{"compound": "orthorhombic Au6CdBi", "space_group": "No. 25", "method": "PBEsol+D3(BJ)", "density of states within about 0.2 eV of the Fermi level [states/eV per atom]": 0.239}
{"compound": "cubic TaCo4Cu", "space_group": "No. 216", "system": "+1.5% biaxial strain in the (001) plane", "method": "DFT (PBEsol)", "density of states within about 0.2 eV of the Fermi level [states/eV per atom]": 1.357, "spin polarisation near the Fermi level [%]": -53.99, "largest spin moment on one atom [μB]": 0.769, "magnetocrystalline anisotropy (positive for an easy axis) [meV/atom]": 0.039, "magnetocrystalline anisotropy per volume (positive for an easy axis) [MJ/m³]": 0.537, "orbital moment of the most magnetic element [μB]": 0.061}
{"compound": "1T-NbS2", "space_group": "P-3m1", "method": "OFR2", "density of states within about 0.2 eV of the Fermi level [states/eV per atom]": 0.620, "mean Fermi velocity [10⁵ m/s]": 4.330}
{"compound": "cubic TiTa2Mo", "space_group": "No. 216", "method": "hybrid DFT (HSE06)", "density of states within about 0.2 eV of the Fermi level [states/eV per atom]": 1.216, "mean Fermi velocity [10⁵ m/s]": 5.423}
{"compound": "tetragonal Fe4Ag5", "space_group": "No. 139", "system": "on the lattice of Fe4Pt5", "method": "v2-sregTM", "density of states within about 0.2 eV of the Fermi level [states/eV per atom]": 0.418, "spin polarisation near the Fermi level [%]": -33.14, "largest spin moment on one atom [μB]": 2.646}
{"compound": "orthorhombic BaSrIr4Ge4", "space_group": "No. 65", "method": "DFT (PBEsol)", "density of states within about 0.2 eV of the Fermi level [states/eV per atom]": 0.283, "shear modulus (Hill average) [GPa]": 64.72, "Young's modulus (Hill average) [GPa]": 157.8, "Poisson's ratio (Hill average)": 0.219, "longitudinal speed of sound in a polycrystal [km/s]": 4.043, "transverse speed of sound in a polycrystal [km/s]": 2.426}
{"compound": "tetragonal SrRhAuGa2", "space_group": "No. 129", "method": "DFT (PBEsol)", "density of states within about 0.2 eV of the Fermi level [states/eV per atom]": 0.439, "shear modulus (Hill average) [GPa]": 30.92, "Young's modulus (Hill average) [GPa]": 83.20, "elastic constant C11 [GPa]": 132.1, "elastic constant C12 [GPa]": 64.53, "elastic constant C13 [GPa]": 76.21}
{"compound": "NaCl-type GaTe", "system": "-2% uniaxial strain along [111]", "method": "DFT (r2SCAN)", "density of states within about 0.2 eV of the Fermi level [states/eV per atom]": 0.392, "mean Fermi velocity [10⁵ m/s]": 11.44, "energy relative to the unstrained cell [meV/atom]": 1.596, "uniaxial stress, positive in tension [GPa]": -1.169}